Simulation summary

crystal; symmetry; theory; mean spins within spheres (Fe) [μB]
NiFeNb₆; Pm3̄, #200; DFT-r2SCAN; 2.51